GGA-PBE predicts that AuAg₂In in P3m1, no. 156 (remark: doubtful) has a mean Fermi velocity of 11.92 10⁵ m/s.